Task: estimate the SevenNet-0 (machine-learned potential) result for ScHfP2 [P4/mmm].
Answer: unit cell volume (4 atoms) 73.08 Å³ and volume per atom 18.27 Å³

Task: estimate the PET-OMat-S (machine-learned potential) result for rhombohedral Ge2PbSi [R3m, rhombohedral].
Answer: unit cell volume (hexagonal axes) 327.7 Å³ and number of atoms in the cell 12

Q: What does rigid-ion Morse (force field) give for monoclinic Ge3O12SiZn4 [Cm, monoclinic]?
A: The unit cell volume is 537.3 Å³ and the number of formula units Z is 2.

Task: estimate the PBEsol result for RuO2 [P42/mnm].
Answer: unit cell volume 61.67 Å³ and number of formula units Z 2

Q: What does r2SCAN give for α-cristobalite SiO2 [P41212]?
A: The unit cell volume (Z = 4) is 170.9 Å³.

Task: estimate the r2SCAN result for cubic LiNa2P [F-43m, cubic].
Answer: unit cell volume (Z = 4) 287.5 Å³

Task: estimate the r2SCAN result for monoclinic LaO4Sr3 [C2/m, monoclinic].
Answer: unit cell volume 273.4 Å³ and number of atoms in the cell 16

Q: What does PBE give for monoclinic O8Si3Sn [P2/m, monoclinic]?
A: The unit cell volume is 109.1 Å³ and the number of formula units Z is 1.

Task: estimate the GFN1-xTB (tight binding) result for trigonal C3GeSi3Sn [P3m1, trigonal].
Answer: unit cell volume (Z = 2) 226.5 Å³

Task: estimate the r2SCAN+rVV10 result for Tl6I5Cl [C2/m].
Answer: unit cell volume (Z = 2) 960.7 Å³ and volume per atom 40.03 Å³

Q: What does LDA give for rhombohedral boron monoselenide [R3m, rhombohedral]?
A: The unit cell volume (hexagonal axes) is 189.0 Å³ and the number of atoms in the cell is 12.

Q: What does GFN1-xTB (tight binding) give for orthorhombic CuNb16Pt [Cmmm, orthorhombic]?
A: The unit cell volume is 665.7 Å³ and the number of formula units Z is 2.

Task: estimate the PBEsol result for monoclinic Al2GaN4Sc [Pm, monoclinic].
Answer: unit cell volume 92.63 Å³ and number of formula units Z 1

Q: What does r2SCAN give for rhombohedral CSbZr2 [R-3m, rhombohedral]?
A: The unit cell volume (hexagonal axes) is 219.3 Å³ and the number of atoms in the cell is 12.

Task: estimate the r2SCAN result for wurtzite cadmium selenide [P63mc, hexagonal].
Answer: unit cell volume (4 atoms) 115.7 Å³ and volume per atom 28.93 Å³

Task: estimate the r2SCAN+U result for orthorhombic F4HPu [Cmcm, orthorhombic].
Answer: unit cell volume (24 atoms) 335.0 Å³